{"compound": "Nb3Cu", "space_group": "Pm-3n", "method": "DFT-r2SCAN", "conventional cell volume (Z = 2) [Å³]": 132.8}